Calculated properties

| Compound | Symmetry | System | Method | Calculated energy gap [eV] |
|---|---|---|---|---|
| ZrMoS4 | Pmma, no. 51 | two-dimensional structure, 1 layer | PBE+D3(BJ) | 0.00 |
| RbNbOCl4 | P4, no. 75 | - | hybrid DFT (HSE06) | 3.72 |